Simulation summary

formula  space group  method  unit-cell volume [Å³]  number of formula units Z  volume per atom [Å³]
cubic LaPt3  Pm-3m  PET-OMat-S (machine-learned potential)  75.91  1  18.98